DFT results

AM05 run on wolframite-type MgWO4 [P2/c] finished: unit cell volume = 132.2 Å³, number of formula units Z = 2
r²SCAN+rVV10 run on K₂Po₅ [C2/m, No. 12] finished: unit cell volume (Z = 2) = 559.4 Å³
MACE-MPA-0 (machine-learned potential) run on Hf₅N₅O₂ [C2/m, No. 12] finished: unit cell volume = 278.9 Å³, number of formula units Z = 2
PBEsol run on KLi₂AsBr₆ [R3̄, No. 148] finished: unit cell volume (hexagonal axes, 30 atoms) = 903.7 Å³
r2SCAN run on Li₃TaSe₃S [Cm, No. 8] finished: unit cell volume = 388.4 Å³, number of atoms in the cell = 16
PET-OMAD-S (machine-learned potential) run on Cu₄Zn₄AsP₃ [P4̄3m, No. 215] finished: unit cell volume (12 atoms) = 180.4 Å³
PBEsol run on Sn3C2Ge [P3m1] finished: unit cell volume = 236.0 Å³, number of formula units Z = 2, volume per atom = 19.67 Å³
r2SCAN run on Sc₆TeS₁₂ [R3̄, No. 148] finished: unit cell volume (hexagonal axes, Z = 3) = 1190 Å³
r²SCAN+rVV10 run on IrZn₂Sb [P6₃/mmc, No. 194] finished: unit cell volume = 156.6 Å³, number of formula units Z = 2, volume per atom = 19.57 Å³
PBEsol+D3(BJ) run on RbCdP [P6̄m2, No. 187] finished: unit cell volume = 83.30 Å³, number of atoms in the cell = 3, volume per atom = 27.77 Å³
r2SCAN run on Sc3Pt2 [P-3m1] finished: unit cell volume (5 atoms) = 101.5 Å³
PBEsol run on Cs₂PdO₂ [Immm, No. 71] finished: unit cell volume = 196.1 Å³, number of formula units Z = 2, volume per atom = 19.61 Å³
r2SCAN run on Mo₂GaB₂ [I4̄m2, No. 119] finished: unit cell volume = 221.4 Å³, number of atoms in the cell = 20
r²SCAN+rVV10 run on In₃GaBr₆ [Cmc2₁, No. 36] finished: unit cell volume = 1397 Å³, number of formula units Z = 4, volume per atom = 34.92 Å³
MACE-MPA-0 (machine-learned potential) run on BaCaLuAsO6 [F-43m] finished: unit cell volume (40 atoms) = 525.6 Å³, volume per atom = 13.14 Å³
LDA run on MnCoB [Ima2, No. 46] finished: unit cell volume = 100.6 Å³, number of atoms in the cell = 12